DFT results

Within r2SCAN+U, Fe3Li4TeO12 (P2) is found to have a mh* along [10−1] of 4.2 m₀ and a mh* along [101] of 34 m₀.
Ta3In2Te6 (R32) was studied in r2SCAN+rVV10, where its mean In Bader volume equals 29.7 Å³, its mean Ta Bader volume equals 16.5 Å³ and its mean Te Bader volume equals 33.1 Å³.